mBEEF run on CdGaAsSe (space group R3m) finished: unit-cell volume (hexagonal axes) = 311.1 Å³, number of formula units Z = 3
PBE run on Y2TaNbO8 (space group C2) finished: conventional cell volume (24 atoms) = 299.3 Å³
LDA run on BaZrSb2O8 (space group No. 164) finished: volume of the unit cell (Z = 1) = 207.4 Å³
PBEsol run on sodium mercury tin sulfide Na2HgSnS4 (space group No. 82) finished: unit cell volume = 425.8 Å³, number of formula units Z = 2, volume per atom = 26.61 Å³